Computed values

## intermetallic HfMnCoSn (space group F4̄3m)
DFT-PBEsol results
volume of the conventional unit cell: 233.8 Å³
number of atoms in the cell: 16

## holmium nickel germanide (HoNiGe₂) (space group Cmcm)
DFT-r2SCAN results
volume of the conventional unit cell: 277.0 Å³
number of atoms in the cell: 16
volume per atom: 17.31 Å³

## magnesium metasilicate (space group P2₁/m)
r²SCAN+rVV10 results
volume of the unit cell (10 atoms): 109.2 Å³

## Ir8Pt2Be3Ga7 (space group P4mm)
DFT-r2SCAN results
cell volume (20 atoms): 262.4 Å³

## hcp lutetium
DFT-r2SCAN results
volume of the conventional unit cell (2 atoms): 57.95 Å³

## Hg₂SSe (space group P3m1)
PET-OMat-S (machine-learned potential) results
unit-cell volume: 115.7 Å³
number of formula units Z: 1

## K4Br3Cl (space group Pm-3m)
DFT-r2SCAN results
conventional cell volume: 279.5 Å³
number of formula units Z: 1

## OsIrAl2 (space group Fm-3m)
DFT-r2SCAN results
unit cell volume (16 atoms): 214.1 Å³

## cobalt nickel tin sulfide (Co₂NiSn₂S₂) (space group C2/m)
MACE-MPA-0 (machine-learned potential) results
unit cell volume (Z = 2): 221.2 Å³

## calcium tin oxide (Ca₆Sn₂O) (space group P3̄m1)
DFT-PBEsol results
conventional cell volume (9 atoms): 230.4 Å³
volume per atom: 25.60 Å³

## cadmium mercury selenide (CdHgSe₂) (space group P3m1)
DFT-PBE results
cell volume V: 121.3 Å³
number of formula units Z: 1

## MgMn (space group Pm-3m)
DFT-r2SCAN results
volume of the conventional unit cell: 35.56 Å³
number of formula units Z: 1

## Mn₃SiGe (space group R3̄m)
DFT-PBEsol results
unit cell volume (hexagonal axes): 380.2 Å³
number of atoms in the cell: 30

## La2FeAlO6 (space group P4/mmm)
DFT-r2SCAN results
unit cell volume: 114.6 Å³
number of atoms in the cell: 10

## rubidium cerium selenide (RbCe₂Se₃) (space group P6₃/mmc)
r²SCAN+rVV10 results
conventional cell volume (Z = 2): 369.2 Å³

## LiNCO (space group R3m)
DFT-PBEsol results
volume of the unit cell (hexagonal axes, 12 atoms): 128.5 Å³

## magnesium cadmium zinc oxide (MgCd₂Zn₃O₆) (space group P3m1)
DFT-PBE results
unit cell volume: 165.8 Å³
number of formula units Z: 1
volume per atom: 13.82 Å³

## Cu (space group Fm-3m)
DFT (LDA) results
volume of the unit cell: 43.77 Å³
number of atoms in the cell: 4

## NiAs-type nickel(II) sulfide
r²SCAN+rVV10 results
unit cell volume: 55.48 Å³
number of atoms in the cell: 4

## intermetallic V₃Rh (space group Pm3̄n)
DFT-r2SCAN results
unit cell volume: 107.0 Å³
number of formula units Z: 2

## Al2SiCN2 (space group Cmc21)
DFT-r2SCAN results
unit cell volume (24 atoms): 249.6 Å³
volume per atom: 10.40 Å³

## intermetallic Nb₃Mo₂Pd (space group P4/mmm)
DFT-PBEsol results
unit-cell volume (Z = 1): 97.96 Å³

## Rb₂Pb₂AsBi (space group P3m1)
LAK results
unit cell volume (Z = 1): 249.5 Å³

## orthorhombic magnesium silicon nitride
MACE-MPA-0 (machine-learned potential) results
unit-cell volume: 173.8 Å³
number of formula units Z: 4

## Cs₂Au₂Zn₂TeSe₃ (space group Cm)
DFT-r2SCAN results
unit-cell volume: 616.2 Å³
number of formula units Z: 2

## Cs3Ce3YS8 (space group R-3m)
r²SCAN+rVV10 results
unit cell volume (hexagonal axes, 45 atoms): 1442 Å³

## Sn₄S₂TeSe (space group Pm)
rVV10 results
cell volume V: 232.2 Å³
number of atoms in the cell: 8

## Na₆Ga₂As₃P (space group Cm)
PET-OMat-S (machine-learned potential) results
volume of the conventional unit cell (24 atoms): 596.6 Å³
volume per atom: 24.86 Å³

## Hf₂NbVO₈F₂ (space group Cm)
DFT-HSE06 results
volume of the unit cell: 473.8 Å³
number of formula units Z: 2
volume per atom: 16.92 Å³

## intermetallic MnCo₄Pd (space group P2/m)
DFT-r2SCAN results
volume of the conventional unit cell (6 atoms): 73.01 Å³

## Ru2CoIrSi8 (space group R3m)
DFT-PBEsol results
unit cell volume (hexagonal axes): 514.7 Å³
number of atoms in the cell: 36

## intermetallic Mg₂ZnAl₃ (space group R3̄m)
DFT-r2SCAN results
unit cell volume (hexagonal axes, 18 atoms): 321.5 Å³